Zn₄Cd₂TeSSe₄ [#1] / Stillinger-Weber (force field) / atomic volume 24.8 Å³/atom
WMo3Te4Se4 [P3m1] / r2SCAN+rVV10 / shortest Mo–Se bond length 2.55 Å / shortest Mo–Te bond length 2.70 Å / shortest W–Te bond length 2.70 Å
Pt₃FeZr₂Si₄ [#115] / r2SCAN + SOC / Fe orbital moment for magnetization along the c axis 0.032 μB
PtSc₂Ge [#225] / r2SCAN / density 8.09 g/cc / energy relative to competing phases 167 meV per atom / energy of cohesion 5.38 eV/atom / density of states at the Fermi energy 0.48 per eV per atom
GaInSe₃ [#169] / HSE06 / computed band gap E_g 2.30 eV
Cd₇MgTe₈ [#216], cadmium antisite on the magnesium site, growth conditions giving the lowest defect formation energy / r2SCAN+rVV10 with HSE06 band edges / formation energy with the Fermi level at midgap -0.01 eV
Ba5Fe4S11 [Pmn21] / r2SCAN+rVV10 / energy above the hull (EAH) 0.0 meV per atom / energy of cohesion 4.80 eV/atom / density 4.08 g/cc
In3O3N [R-3m] / r2SCAN / average longitudinal optical (LO) phonon energy 63 meV
β-RbCrCl3 [C2/m], (110) surface, 12.0 Å film / PBEsol+DMFT (remark: not the ground state) / largest long-lived d-shell local moment in the paramagnetic state 3.946 μB / highest instantaneous on-site magnetic moment of the d electrons 3.997 μB
MoTi₅C₆ [#12], (010) surface plane, 9.1 Å thick layer / WC (remark: doubtful: it includes the strain energy of another functional's geometry) / surface energy σ 3.82 J m-2
Sn₂HfSc₃C₂ [#156] / r2SCAN / lattice parameter along the a axis 3.363 Å / lattice parameter c 14.68 Å / density 6.640 g/cc / avg. NN distance r_NN 2.490 Å / minimum nearest-neighbour distance 2.260 Å
C₁₁H₆Fe₃N₂O₈S₂ [#2] / r2SCAN+rVV10 / shortest N–H bond length 1.01 Å / shortest C–H bond length 1.08 Å / shortest C–O bond length 1.14 Å / shortest C–N bond length 1.33 Å / shortest Fe–C bond length 1.75 Å / shortest Fe–S bond length 2.24 Å
Te₂P₂Se [#166] / r2SCAN+D3(BJ) / atomic volume 24.1 Å³/atom
In₂TeSe₄ [#87], tellurium self-interstitial / r2SCAN+rVV10 with HSE06 band edges / number of unpaired electrons in the +4 charge state 0.00 / number of unpaired electrons in the +3 charge state 1 / number of unpaired electrons in the +2 charge state 0.00 / number of unpaired electrons in the 0 charge state 0.00 / number of unpaired electrons in the -2 charge state 0.00
PuCeNa₂S₄ [#10] / r2SCAN / 5d-projected electron count per Ce site in the occupied bands 1.7 / 4f-projected electron count per Ce site in the occupied bands 1.2 / normalized first moment of the occupied Ce 4f projected density of states about the VBM -0.29 eV / 6d-projected electron count per Pu site in the occupied bands 2.0 / 5f-projected electron count per Pu site in the occupied bands 5.3 / normalized first moment of the occupied Pu 5f projected density of states about the VBM -1.17 eV
C₆H₁₀Cu₄I₄N₈S₂ [#2] / HSE06 / computed band gap E_g 3.08 eV